DFT results

formula; space group; system; method; result
Tl₂YNpO₆; Fm3̄m, #225; -; r2SCAN meta-GGA; "energy above hull 86 meV/atom; cohesive energy 5.40 eV/atom; density 8.69 g/cm³; formation energy with spin-orbit coupling -2.436 eV/atom"
Cs₂Rb₃InBr₆; C2/m, #12; -; r2SCAN+rVV10; "electron mass (along b) 0.42 m_e; electron mass (along c) 0.76 m_e; electron mass (normal to the bc plane) 6.0 m_e"
PbCdSSe; P3m1; -; DFT-LDA; hole mass (harmonic mean over directions) 0.675 m_e
BaRhIrGa₂; I4̄m2, #119; -; r2SCAN meta-GGA; "electrons per atom (filled shells, Ba 5p) 5.9; band centre from the Fermi level (filled shells, Ba 5p) -13.33 eV; electrons per atom (filled shells, Rh 4d) 8.5; band centre from the Fermi level (filled shells, Rh 4d) -2.31 eV; electrons per atom (filled shells, Ir 5d) 8.2; band centre from the Fermi level (filled shells, Ir 5d) -2.52 eV"
TmRuB2; Pnma; (100) surface, ending in Tm over 2 B; r2SCAN meta-GGA; surface energy 2.56 J/m2
Hg3PuSe2Cl6; C2/m; -; HSE06 hybrid DFT; computed least direct gap 2.10 eV
Sr₃Co₄Ge₄; I4̄3m, #217; -; r2SCAN meta-GGA; "electrons per atom (filled shells, Co 3d) 7.9; band centre from the Fermi level (filled shells, Co 3d) -1.88 eV; electrons per atom (filled shells, Ge 4s) 1.6; band centre from the Fermi level (filled shells, Ge 4s) -8.71 eV; electrons per atom (filled shells, Ge 4p) 3.5; band centre from the Fermi level (filled shells, Ge 4p) -2.61 eV"
Cu₂CdSiTe₂S₂; Fmm2, #42; -; HSE06 hybrid DFT; "highest zone-centre vibration of the computed cell 458.3 cm⁻¹; energy of mixing from Cu2CdSiS4 and Cu2CdSiTe4 in the I-42m structure 54.16 meV/atom"
As5Se8; F-43m; -; r2SCAN meta-GGA; "shear modulus 6 GPa; Young's modulus 16 GPa"
WCo₂; Immm, #71; -; SevenNet-0 (machine-learned potential); lowest optical phonon at the zone centre (negative if imaginary) 121.1 cm⁻¹
tetragonal Bi₂OS₂(001) on top of cubic tin telluride (100); -; -; r2SCAN+rVV10; "work of separation 0.390 J/m²; shortest distance across 3.11 Å; interface dipole -0.114 eV"
SrAl2GeO6; C2/c; -; r2SCAN meta-GGA; "quadrupole coupling size (Al) 5.06 MHz; highest NQR line (Al) 1.41 MHz; field gradient Vzz (Ge) -7.59 ×10²¹ V/m²; field gradient's asymmetry (Ge) 0.08; quadrupole coupling size (Ge) 36.0 MHz; highest NQR line (Ge) 5.99 MHz"
CoPtAl₂; Pmc2₁, #26; fixed CoCuAl₂ cell; r2SCAN meta-GGA; "mean distance to the nearest neighbour 2.426 Å; mean distance from the Pt site to its 11 nearest neighbours 2.621 Å"
Sc₂Ru₃Zn; R3̄m, #166; -; r2SCAN meta-GGA; "width of hyperbolic range 0.00 eV; mean interband ε2 from 800 to 2500 nm 53"
Sr₂CoSbO₆; P2₁/c, #14; -; r2SCAN+U; "hole mass (along b) 0.57 m_e; hole mass (at 3° from a) 1.3 m_e; hole mass (at 3° from the normal to the ab plane) 14 m_e"
Ba₂YGaTe₅; Cmc2₁, #36; -; r2SCAN+rVV10 shifted to the HSE06 gap; "refractive index at long wavelengths 2.75; electronic permittivity 7.54; refractive index at 589 nm 2.97; birefringence at long wavelengths 0.131; birefringence at 589 nm 0.192; onset of direct absorption at 1 per μm 1.23 eV"